DFT results

Crystal	Symmetry	Case	Theory	Remark	Result
monoclinic Sc$_4$InAlN$_6$	No. 10	neutral O at an interstitial site ($\mathrm{O_{i}}$), 24-atom cell	r2SCAN	-	calculated widest band gap in the vicinity of the Fermi level 1.256 eV; calculated E$_{LUMO}$ − E$_{HOMO}$ 1.256 eV
monoclinic LaY$_7$O$_{12}$	No. 15	substitutional Zr on the La site ($\mathrm{Zr_{La}}$)	r2SCAN with HSE06 band edges	further charges may be stable	no. of unpaired e⁻ (charge +1) 0.00; no. of unpaired e⁻ (charge 0) 1
scheelite-type BaWO$_4$	-	substitutional Hf on the W site ($\mathrm{Hf_{W}}$), 1 in 8	r2SCANh	-	calculated widest band gap in the vicinity of the Fermi level 4.321 eV; calculated E$_{LUMO}$ − E$_{HOMO}$ 0.000 eV; M$_{tot}$ per cell 2 μ_B; maximum site-projected spin moment 0.452 μ_B
ZrTiZn4	F-43m	+2.25% biaxial strain in the (001) plane	PBEsol	-	frequency of the lowest Γ-point optical mode (negative values denote imaginary frequencies) 93.64 cm^-1
L12 Pt$_3$Zn	-	(1 1 1) surface plane, Pt$_3$Zn-terminated, with Pt$_3$Zn beneath	r2SCAN	-	γ$_{surf}$ 1.55 J/m²
monoclinic SrSn$_2$Se$_5$	No. 15	-	r2SCAN	-	cell volume per atom 28.9 Å³ per atom
rhombohedral ZnPdF$_6$ (01$\bar{1}$2) grown on antifluorite Li$_2$O (111)	-	-	r2SCAN+rVV10	-	work of separation per unit area 0.86 J/m²; minimum interfacial distance 1.93 Å; interface dipole (ID) 3.76 eV
tetragonal Ca$_2$ScPd$_5$Zn$_2$	No. 127	-	r2SCAN	-	electric field gradient (EFG) V$_{zz}$ at calcium nuclei -0.97 ×10²¹ V/m²; η of the EFG at Ca 0.56; size of the Ca NMR quadrupolar coupling C$_Q$ 0.955 MHz; highest ν$_{NQR}$(Ca) 0.198 MHz; electric field gradient (EFG) V$_{zz}$ at scandium nuclei -2.67 ×10²¹ V/m²; η of the EFG at Sc 0.00
rhombohedral NaCeS$_2$	No. 166	-	r2SCAN	-	formation energy relative to the convex hull 0.0 meV/atom; cohesive energy 4.83 eV per atom; density 3.79 g/cm3
trigonal MgZnSeS	No. 156	substitutional Tm on the Zn site ($\mathrm{Tm_{Zn}}$), in the growth that favours it most	r2SCAN with HSE06 band edges	-	E$_f$(q = +1, E$_F$ = E$_{VBM}$) -1.42 eV; E$_f$(q = 0, E$_F$ = E$_{VBM}$) 1.40 eV; E$_f$(q = -1, E$_F$ = E$_{VBM}$) 4.90 eV
trigonal Hf$_3$Co$_8$Au	No. 156	-	r2SCAN	-	density 12.4 g/cm3
Sc2Ni9Cu	P4/mmm	-	r2SCAN with spin–orbit coupling	-	spin contribution to the magnetization 0.26 T
orthorhombic (SF$_3$)(BF$_4$)	No. 23	element: S	BSE on r2SCAN	-	BSE core-exciton binding energy of the first S K-edge peak 8.2 eV; linear dichroism at the S 1s absorption edge 0.99 Mb
cubic Fe$_{13}$Ge$_3$	No. 221	-3% uniaxial strain along [111]	HSE12s	-	calculated energy band gap 0.00 eV
Pd2Zn3	R-3m	In substituting for Zn (next to 6 Pd and 8 Zn), 1 in 21	r2SCAN	-	electronic density of states near the Fermi level (within about 0.4 eV) 0.218 states/eV per atom
orthorhombic Mo$_2$FeB$_2$	No. 71	-	r2SCAN	-	4d-projected electron count per Mo site in the occupied bands 5.1; molybdenum 4d band centre (filled states only, Fermi level at zero) -3.38 eV; 3d-projected electron count per Fe site in the occupied bands 6.7; iron 3d band centre (filled states only, Fermi level at zero) -2.77 eV; 2p-projected electron count per B site in the occupied bands 2.5; boron 2p band centre (filled states only, Fermi level at zero) -4.69 eV